Calculated properties

When cubic Li₂O (Fm3̄m, no. 225) is calculated with DFT-r2SCAN, the n-type DOS effective mass is 1.1 m0, the effective density of states at the conduction band edge at 300 K is 3e+19 cm⁻³, the hole effective mass mh* is 2.2 m0, the mdh* is 7.1 m0, the effective density of states at the valence band edge at 300 K is 4.8e+20 cm⁻³ and the splitting of the top two valence bands is 0.00 eV.

When CuSeO4 (P-1) is calculated with DFT-r2SCAN, the n-type DOS effective mass is 18 m0, the effective density of states at the conduction band edge at 300 K is 1.9e+21 cm⁻³, the splitting between the lowest CB and the next like-spin CB is 0.00 eV, the hole effective mass mh* is 5.7 m0, the mdh* is 4.6 m0 and the effective density of states at the valence band edge at 300 K is 2.4e+20 cm⁻³.

We ran r2SCAN+rVV10 on triclinic C₉H₃BCl₄F₂N₂ (P1̄, no. 2) and found that its n-type DOS effective mass is 7.0 m0, its effective density of states at the conduction band edge at 300 K is 4.6e+20 cm⁻³, its energy separation to the next conduction band is 0.16 eV, its hole effective mass mh* is 3.5 m0, its mdh* is 4.4 m0 and its effective density of states at the valence band edge at 300 K is 2.3e+20 cm⁻³.

We ran DFT-r2SCAN on monoclinic Ba₃LaNp₂O₉ (Cm, no. 8) and found that its n-type DOS effective mass is 17 m0, its effective density of states at the conduction band edge at 300 K is 1.7e+21 cm⁻³, its splitting between the lowest CB and the next like-spin CB is 0.00 eV, its mdh* is 19 m0, its effective density of states at the valence band edge at 300 K is 2.1e+21 cm⁻³ and its valence-band separation Ev1 − Ev2 within the VBM spin channel is 0.06 eV.

When monoclinic TlCaF₅ (C2/c, no. 15) is calculated with DFT-r2SCAN, the n-type DOS effective mass is 0.78 m0, the effective density of states at the conduction band edge at 300 K is 1.7e+19 cm⁻³, the energy separation to the next conduction band is 1.39 eV, the hole effective mass mh* is 3.4 m0, the mdh* is 5.3 m0 and the effective density of states at the valence band edge at 300 K is 3.1e+20 cm⁻³.

When orthorhombic K₃PtHS₂O₆Cl₂ (Cmc2₁, no. 36) is calculated with DFT-r2SCAN, the n-type DOS effective mass is 1.4 m0, the effective density of states at the conduction band edge at 300 K is 4.1e+19 cm⁻³, the energy separation to the next conduction band is 0.26 eV, the hole effective mass mh* is 21 m0, the mdh* is 11 m0 and the effective density of states at the valence band edge at 300 K is 9.6e+20 cm⁻³.

When rhombohedral Rb₂Nb(IO₃)₆ (R3̄, no. 148) is calculated with DFT-r2SCAN, the n-type DOS effective mass is 1.8 m0, the effective density of states at the conduction band edge at 300 K is 6.3e+19 cm⁻³, the splitting between the lowest CB and the next like-spin CB is 0.08 eV, the spin splitting between the conduction band edges is 0.21 eV, the hole effective mass mh* is 25 m0 and the mdh* is 8.0 m0.

When monoclinic Ca₆AsP₂Br₃ (C2/m, no. 12) is calculated with r2SCAN+rVV10, the n-type DOS effective mass is 1.2 m0, the effective density of states at the conduction band edge at 300 K is 3.1e+19 cm⁻³, the energy separation to the next conduction band is 0.54 eV, the hole effective mass mh* is 2.0 m0, the mdh* is 2.9 m0 and the effective density of states at the valence band edge at 300 K is 1.2e+20 cm⁻³.

We ran DFT-r2SCAN on tetragonal CmMnPO (P4/nmm, no. 129) and found that its n-type DOS effective mass is 4.7 m0, its effective density of states at the conduction band edge at 300 K is 2.5e+20 cm⁻³, its splitting between the lowest CB and the next like-spin CB is 0.04 eV, its hole effective mass mh* is 0.80 m0, its mdh* is 2.0 m0 and its effective density of states at the valence band edge at 300 K is 6.9e+19 cm⁻³.

When FrSnAs (P63mc) is calculated with r2SCAN+rVV10, the n-type DOS effective mass is 0.24 m0, the effective density of states at the conduction band edge at 300 K is 3e+18 cm⁻³, the energy separation to the next conduction band is 0.49 eV, the hole effective mass mh* is 0.26 m0, the mdh* is 0.90 m0 and the effective density of states at the valence band edge at 300 K is 2.1e+19 cm⁻³.

When monoclinic CsTlMgBr₄ (P2₁/m, no. 11) is calculated with r2SCAN+rVV10, the n-type DOS effective mass is 1.5 m0, the effective density of states at the conduction band edge at 300 K is 4.6e+19 cm⁻³, the energy separation to the next conduction band is 0.14 eV, the hole effective mass mh* is 1.4 m0, the mdh* is 1.8 m0 and the effective density of states at the valence band edge at 300 K is 6e+19 cm⁻³.

We ran r2SCAN+U+rVV10 on trigonal CsAgFe₂Br₈ (P3̄, no. 147) and found that its n-type DOS effective mass is 13 m0, its effective density of states at the conduction band edge at 300 K is 1.1e+21 cm⁻³, its splitting between the lowest CB and the next like-spin CB is 0.00 eV, its hole effective mass mh* is 6.5 m0, its mdh* is 7.2 m0 and its effective density of states at the valence band edge at 300 K is 4.8e+20 cm⁻³.